{"compound": "EuZnPH", "space_group": "P63mc", "method": "r²SCAN", "reflectivity for light of wavelength 450 nm [%]": 32, "reflectivity for light of wavelength 550 nm [%]": 27, "reflectivity for light of wavelength 633 nm [%]": 24, "reflectivity for light of wavelength 650 nm [%]": 23}
{"compound": "SiGe(110) covered by ScPd", "method": "r²SCAN", "areal energy density of the interface [J m⁻²]": 0.24}
{"compound": "MnCuZnP2", "space_group": "Immm", "method": "r2SCAN+rVV10", "cell volume per atom [Å^3/atom]": 13}
{"compound": "Ga2VO4", "space_group": "Imma", "system": "(101) surface plane, V termination above Ga and, on the other side, Ga termination above 4 O", "method": "r²SCAN", "mean E_surf [J m⁻²]": 1.20, "isotropic part of the mean tensile surface stress [N/m]": 1.2}
{"compound": "Ba2MgSi2O7", "space_group": "C2/c", "system": "O vacancy, site 8f at 0.2 0.16 0.77, in the growth that favours it most", "method": "r2SCAN with HSE06 band edges", "remark": "further charges may be stable", "formation energy at the VBM for charge state -1 [eV]": 7.54, "formation energy at the VBM for charge state -2 [eV]": 14.29}
{"compound": "La2ScIn", "space_group": "P4/mmm", "method": "r²SCAN", "mean Bader effective charge Q_B of La [e]": 0.54, "mean Bader effective charge Q_B of Sc [e]": 0.80, "mean Bader effective charge Q_B of In [e]": -1.88}
{"compound": "Sr2NbO4", "space_group": "I4/mmm", "method": "r²SCAN", "Nb 4d PDOS per atom integrated over occupied states": 2.9, "E_F-referenced center of mass of the occupied Nb 4d partial DOS [eV]": -5.51, "O 2p PDOS per atom integrated over occupied states": 5.1, "E_F-referenced center of mass of the occupied O 2p partial DOS [eV]": -5.58}
{"compound": "Ag2GeS3", "space_group": "Cmc21", "method": "r2SCAN + spin-orbit coupling", "VB spin splitting [meV]": 12, "conduction-band spin splitting [meV]": 0.00}
{"compound": "a-Ga26.4Si11.3O62.3", "method": "r2SCAN+rVV10", "remark": "a learned potential made the glass", "density ρ [g/cm³]": 4.10}
{"compound": "BaPd2Sn", "space_group": "R-3m", "system": "constrained to the BaRh2Sn lattice", "method": "HSE", "lowest optical phonon frequency at Γ (imaginary shown as negative) [cm⁻¹]": 58.23}
{"compound": "ordered PuSe0.25S0.75", "space_group": "Pm-3m", "system": "biaxially strained by +1.6% in the (001) plane", "method": "HSE", "net magnetic moment μ [μB per atom]": 2.9}
{"compound": "TaPtGe", "space_group": "P21/m", "method": "r²SCAN", "Θ_D (elastic) [K]": 296.1}